Calculated properties

formula & symmetry & case & functional & calculated band gap at the surface [eV] \\
\hline
PbGe$_{2}$S$_{3}$ & No. 36 & face: (0 1 0) & a search for surface states (r²SCAN+rVV10) & 1.10 \\